Calculated properties

r²SCAN gives ZrNi7 (P-6m2) (on the lattice of NbNi7) an elastic constant C13 of 170.5 GPa, an elastic constant C33 of 367.8 GPa, an elastic constant C44 of 62.47 GPa, a largest spin moment on one atom of 0.624 μB, a Poisson's ratio (Hill average) of 0.367 and a longitudinal speed of sound in a polycrystal of 5.883 km/s.

optB88-vdW predicts that KMg₄Sb₃ (R3̄m, No. 166) has an elastic constant C13 of 12.86 GPa, an elastic constant C33 of 43.51 GPa, an elastic constant C44 of 18.32 GPa, a Poisson's ratio (Hill average) of 0.229, a longitudinal speed of sound in a polycrystal of 4.032 km/s and a transverse speed of sound in a polycrystal of 2.389 km/s.

vdW-DF2 gives ordered Mg₀.₅Zn₀.₅Y (P4/mmm, No. 123) an elastic constant C13 of 39.99 GPa, an elastic constant C33 of 52.61 GPa, an elastic constant C44 of 36.32 GPa, a Poisson's ratio (Hill average) of 0.299, a longitudinal speed of sound in a polycrystal of 4.182 km/s and a transverse speed of sound in a polycrystal of 2.237 km/s.

GGA-PBEsol predicts that ordered Cs₀.₅Rb₀.₅LuO₂ (P6̄m2, No. 187) has an elastic constant C13 of 35.98 GPa, an elastic constant C33 of 171.9 GPa, an elastic constant C44 of 29.17 GPa, a Poisson's ratio (Hill average) of 0.267, a longitudinal speed of sound in a polycrystal of 4.497 km/s and a transverse speed of sound in a polycrystal of 2.537 km/s.